## monoclinic Na<sub>3</sub>Er<sub>2</sub>TmO<sub>6</sub> (#12)
DFT-r2SCAN results
volume of the conventional unit cell (Z = 2): 319.2 Å³

## TaNiSi3 (P2/m)
DFT-r2SCAN results
unit cell volume: 141.5 Å³
number of formula units Z: 2

## tetragonal Na<sub>2</sub>PbGeTe<sub>4</sub> (#121)
DFT (LDA) results
unit cell volume (16 atoms): 463.9 Å³

## BiSbO4 (P-4m2)
MACE-MPA-0 (machine-learned potential) results
unit-cell volume (6 atoms): 77.75 Å³